First-principles data

Formula, Space group, System, Theory, Remark, ΔE_sub [eV]
RbCN5O2, P1, "Si substituting for N (site 4 of 5), 1 in 20", LDA, doubtful: it includes the strain energy of another functional's geometry, -1.44